B6C6Ca2Pa (space group Pbam) by GGA-PBEsol -> volume of the unit cell 305.1 Å³, number of formula units Z 2, volume per atom 10.17 Å³